First-principles data

PBEsol run on CuInTe₂ (space group I4̄2d), -1% uniaxial strain along [100] finished: total energy per atom referenced to zero strain = 0.328 meV atom⁻¹, uniaxial stress (tension positive) = -0.347 GPa
PBEsol run on TaPtAl (space group F4̄3m), -1.2% uniaxial strain along [110] finished: total energy per atom referenced to zero strain = 1.927 meV atom⁻¹, uniaxial stress (tension positive) = -2.714 GPa
PET-MAD-S 1.6 (machine-learned potential) run on D019 Ni₃Sn, +3% uniaxial strain along [11-20], other dimensions held finished: total energy per atom referenced to zero strain = 8.157 meV atom⁻¹, uniaxial stress (tension positive) = 6.622 GPa
rVV10 run on Te₂O₃F₂ (space group P1̄), +1% biaxial strain in the (001) plane finished: total energy per atom referenced to zero strain = 0.712 meV atom⁻¹, direction-averaged in-plane stress σip (positive for tension) = 0.764 GPa
mBEEF run on AgTlSe₂ (space group R3̄m), +2.4% biaxial strain in the (11-20) plane (remark: doubtful) finished: total energy per atom referenced to zero strain = 4.387 meV atom⁻¹
r2SCAN run on zinc blende SiGe, +2% biaxial strain in the (110) plane, other dimensions held finished: total energy per atom referenced to zero strain = 10.62 meV atom⁻¹, direction-averaged in-plane stress σip (positive for tension) = 3.947 GPa
CHGNet 0.3.0 (machine-learned potential) run on Mn₂AlB₂ MAB phase (space group Cmmm), +1% uniaxial strain along [001] finished: total energy per atom referenced to zero strain = 0.415 meV atom⁻¹, uniaxial stress (tension positive) = 1.340 GPa
r2SCAN run on CsRbNaYCl₆ (space group F4̄3m), -2.4% biaxial strain in the (001) plane finished: total energy per atom referenced to zero strain = 7.381 meV atom⁻¹, direction-averaged in-plane stress σip (positive for tension) = -1.517 GPa
r2SCAN run on CsBrF₆ (space group R3̄m), +3% uniaxial strain along [0001], other dimensions held finished: total energy per atom referenced to zero strain = -0.067 meV atom⁻¹, uniaxial stress (tension positive) = 0.575 GPa
r²SCAN+D3(BJ) run on ZnTe, +3% shear strain between [110] and [001] finished: total energy per atom referenced to zero strain = 2.756 meV atom⁻¹, shearing stress (τ) = 1.063 GPa
PET-OMAD-S+D3(BJ) (machine-learned potential) run on In₂AlP₂As (space group I4̄m2), +1.6% biaxial strain in the (001) plane, other dimensions held finished: total energy per atom referenced to zero strain = 5.798 meV atom⁻¹, direction-averaged in-plane stress σip (positive for tension) = 2.345 GPa
r2SCAN run on Be₂SeTe (space group I4̄2d), +2.25% biaxial strain in the (100) plane finished: total energy per atom referenced to zero strain = 7.509 meV atom⁻¹, direction-averaged in-plane stress σip (positive for tension) = 2.613 GPa
MEAM (force field) run on Mn₂Ni₃ (space group R3̄m), -2.4% biaxial strain in the (10-10) plane finished: total energy per atom referenced to zero strain = 11.64 meV atom⁻¹, direction-averaged in-plane stress σip (positive for tension) = -6.976 GPa
PET-MAD-S 1.6+D3(BJ) (machine-learned potential) run on B₂AsBi (space group R3m), -1% uniaxial strain along [11-20] finished: total energy per atom referenced to zero strain = 1.125 meV atom⁻¹, uniaxial stress (tension positive) = -2.134 GPa
PET-MAD-S 1.6 (machine-learned potential) run on PbGeSi (space group P3̄m1), -1.2% biaxial strain in the (0001) plane finished: total energy per atom referenced to zero strain = 2.471 meV atom⁻¹, direction-averaged in-plane stress σip (positive for tension) = -1.259 GPa
r²SCAN+D3(BJ) run on C₄H₈N₁₀O₈ (space group P1̄), -0.8% biaxial strain in the (010) plane finished: total energy per atom referenced to zero strain = 0.119 meV atom⁻¹, direction-averaged in-plane stress σip (positive for tension) = -0.244 GPa
SevenNet-l3i5 (machine-learned potential) run on Ti₂Cu₃ (space group P4/nmm), +3.38% shear strain between [100] and [001] finished: total energy per atom referenced to zero strain = 2.776 meV atom⁻¹, shearing stress (τ) = 1.901 GPa
PBEsol run on K2YBiS4 (space group P2/m), +2.25% uniaxial strain along [100] finished: total energy per atom referenced to zero strain = 2.947 meV atom⁻¹, uniaxial stress (tension positive) = 1.639 GPa
PBEsol run on MgHg₃S₂Se₂ (space group R3m), +2% biaxial strain in the (0001) plane, other dimensions held finished: total energy per atom referenced to zero strain = 7.790 meV atom⁻¹, direction-averaged in-plane stress σip (positive for tension) = 2.307 GPa
PET-OMAD-S+D3(BJ) (machine-learned potential) run on S (space group P2₁/c), -1% biaxial strain in the (010) plane (remark: doubtful: it relaxed to a cell whose proportions differ from the given one's by over 8%) finished: total energy per atom referenced to zero strain = 0.320 meV atom⁻¹, direction-averaged in-plane stress σip (positive for tension) = -0.257 GPa
PBEsol run on chalcopyrite GaAlP₂, -1.5% biaxial strain in the (001) plane finished: total energy per atom referenced to zero strain = 4.097 meV atom⁻¹, direction-averaged in-plane stress σip (positive for tension) = -2.103 GPa
PBEsol run on Y₃ScO₆ (space group R3̄), -2% uniaxial strain along [11-20] finished: total energy per atom referenced to zero strain = 3.294 meV atom⁻¹, uniaxial stress (tension positive) = -3.788 GPa
r²SCAN+D4 run on Mg₄ZnS₂Se₃ (space group Imm2), +0.75% biaxial strain in the (001) plane finished: total energy per atom referenced to zero strain = 0.449 meV atom⁻¹, direction-averaged in-plane stress σip (positive for tension) = 0.398 GPa
MACE-MPA-0 (machine-learned potential) run on PtNi₂In₄ (space group R3̄m), +3% uniaxial strain along [0001], other dimensions held finished: total energy per atom referenced to zero strain = 4.802 meV atom⁻¹, uniaxial stress (tension positive) = 2.533 GPa